DFT results

Within PBEsol, PbFeTi [Cmcm, No. 63] is found to have an E_f of 0.12 eV/atom.
P-type transport in Dion–Jacobson layered perovskite rubidium calcium tantalate was studied in r²SCAN + spin-orbit coupling, where its Seebeck coefficient (1e+18 cm⁻³ doping, 300 K) equals 752 μV K⁻¹, its Seebeck coefficient (1e+19 cm⁻³ doping, 300 K) equals 554 μV K⁻¹, its Seebeck coefficient (1e+20 cm⁻³ doping, 300 K) equals 356 μV K⁻¹ and its Seebeck coefficient (1e+21 cm⁻³ doping, 300 K) equals 154 μV K⁻¹.